First-principles data

crystal  space group  method  result
Mg6S3Te2Se  P31m  LDA  cell volume 307.9 Å³; number of formula units Z 1; volume per atom 25.66 Å³
tetragonal ZnSc2SnN4  I-4  r2SCAN  cell volume (16 atoms) 223.5 Å³; volume per atom 13.97 Å³
tetragonal LiCuSc2Te4  I-42m  HSE12  cell volume (Z = 2) 513.8 Å³
orthorhombic Ca2Cu3O5  Cmmm  MACE-MPA-0 (machine-learned potential)  cell volume 242.7 Å³; number of formula units Z 2; volume per atom 12.13 Å³
MgHgO2  R-3m  r2SCAN  cell volume (hexagonal axes) 160.0 Å³; number of atoms in the cell 12
GaS  R3m  PBE+D3(BJ)  cell volume (hexagonal axes) 256.7 Å³; number of formula units Z 6
orthorhombic SiCH2Br2  Ama2  r2SCAN+rVV10  cell volume (24 atoms) 454.3 Å³
GaAlBP3  Imm2  r2SCAN  cell volume (Z = 2) 207.6 Å³
tetragonal Ta5Nb3  P4/mmm  r2SCAN  cell volume 144.6 Å³; number of formula units Z 1
monoclinic B4AsP3  Cm  r2SCAN  cell volume 194.1 Å³; number of formula units Z 2; volume per atom 12.13 Å³
hexagonal YbGa3  P6_3/mmc  r2SCAN  cell volume 151.5 Å³; number of atoms in the cell 8
rhombohedral TiTaO3F3  R3  r2SCAN  cell volume (hexagonal axes, 24 atoms) 340.1 Å³
hexagonal TlScS2  P6_3/mmc  LDA  cell volume (Z = 2) 172.0 Å³; volume per atom 21.50 Å³
hexagonal AcAuZn  P6_3/mmc  PBE  cell volume 154.6 Å³; number of formula units Z 2
tetragonal Cu2GaAlTe4  I-4  HSE06  cell volume 442.6 Å³; number of formula units Z 2
tetragonal V4CrMn  P4/mmm  r2SCAN+rVV10  cell volume (6 atoms) 73.38 Å³